Simulation summary

NaSe (P-1)
functional: DFT (r2SCAN)
volume per atom: 28 A^3/atom

ordered Mg₁.₅Zn₀.₅Cu (Cmmm)
functional: PET-OMAD-S (machine-learned potential)
volume per atom: 16 A^3/atom

Ga₃AlTeSe₃ (P3m1), P = 4 GPa
functional: PET-OMAD-S+D3(BJ) (machine-learned potential)
volume per atom: 22 A^3/atom

HfAs₂ (P4/nmm)
functional: DFT (r2SCAN)
volume per atom: 19 A^3/atom

GaBi (Cmcm)
functional: r2SCAN+rVV10
volume per atom: 26 A^3/atom

Na₂ZnSiS₄ (I-4)
functional: PET-OMAD-S (machine-learned potential)
volume per atom: 22 A^3/atom

CsAgC₂ (P4/mmm)
functional: DFT (r2SCAN)
volume per atom: 30 A^3/atom

ordered Ge₂.₅Si₀.₅C (Pm)
functional: DFT (r2SCAN)
volume per atom: 17 A^3/atom

HfRh₃Ge₂ (P6₃/mmc)
functional: DFT (r2SCAN)
volume per atom: 15 A^3/atom

NiIrCu₆ (P4/mmm)
functional: vdW-DF-cx
volume per atom: 12 A^3/atom

Ba₄GeS₅ (I4)
functional: vdW-DF-cx
volume per atom: 30 A^3/atom

Pd3Au3In2 (Pmmm), -1% uniaxial strain along [001]
functional: MACE-MPA-0 (machine-learned potential)
volume per atom: 18 A^3/atom

KGa (Pnma)
functional: DFT (r2SCAN)
volume per atom: 36 A^3/atom

Tb₃Al (P6₃/mmc)
functional: DFT (r2SCAN)
volume per atom: 27 A^3/atom

K₂SiP₂ (Ibam)
functional: MACE-MPA-0 (machine-learned potential)
volume per atom: 27 A^3/atom

Ba2Al3Si2 (C2/m)
functional: DFT (r2SCAN)
volume per atom: 27 A^3/atom

Li₂Fe₃N₃ (Cm)
functional: DFT (r2SCAN)
volume per atom: 10 A^3/atom

SrAgIrGe₂ (I-4m2)
functional: DFT (r2SCAN)
volume per atom: 20 A^3/atom

Cs₃TaO₂S₂ (Imm2), P = 1.5 GPa
functional: DFT (r2SCAN)
volume per atom: 31 A^3/atom

AgAlSnS4 (I-4)
functional: DFT (r2SCAN)
volume per atom: 24 A^3/atom

Fe₃Zn₄ (I4/mmm)
functional: DFT (r2SCAN)
volume per atom: 13 A^3/atom

Li₂MoO₃ (C2/m)
functional: r2SCAN+U
volume per atom: 9 A^3/atom

ScInS₂ (P6₃/mmc)
functional: DFT (r2SCAN)
volume per atom: 23 A^3/atom

Sc₂CoSi₂ (C2/m)
functional: DFT (r2SCAN)
volume per atom: 16 A^3/atom

V₅Pd (P4/mmm), (001) biaxial strain, ε = +0.8%
functional: DFT (r2SCAN)
volume per atom: 14 A^3/atom

Zr₅TaN₆ (C2/m)
functional: DFT (r2SCAN)
volume per atom: 12 A^3/atom

Sr3In2Al (Pnma)
functional: DFT (r2SCAN)
volume per atom: 36 A^3/atom

Ru₅GaAl₆ (Immm)
functional: DFT (r2SCAN)
volume per atom: 13 A^3/atom

AlVO₄ (Cmcm)
functional: DFT (PBEsol)
volume per atom: 11 A^3/atom

SrMnSi₂ (Cmcm)
functional: DFT (r2SCAN)
volume per atom: 20 A^3/atom

GaBiO₄ (Cmmm)
functional: HISS
volume per atom: 11 A^3/atom

ZnSi3ON4 (Cc)
functional: DFT (r2SCAN)
volume per atom: 11 A^3/atom